Calculated properties

## polar orthorhombic ZrO₂(110)/tetragonal CuGaS₂(110) heterostructure, coincidence cell 2
r²SCAN+rVV10 with HSE06 band edges results
ΔE_v (ZrO₂ relative to CuGaS₂): -2.91 eV
ΔE_c (ZrO₂ relative to CuGaS₂): 0.411 eV

## tetragonal InGaSb₂(001) [zincblende (100)]/chalcopyrite-type ZnSnSb₂(100) heterostructure, coincidence cell 3
r²SCAN+rVV10 with dielectric-dependent hybrid r²SCAN band edges results
remark: not checked against measurements
ΔE_v (InGaSb₂ relative to ZnSnSb₂): 0.00 eV
ΔE_c (InGaSb₂ relative to ZnSnSb₂): -0.27 eV